Pr2SnPb2 (space group P4/mbm) by PET-OMat-S (machine-learned potential) => volume of the unit cell 315.3 Å³, number of atoms in the cell 10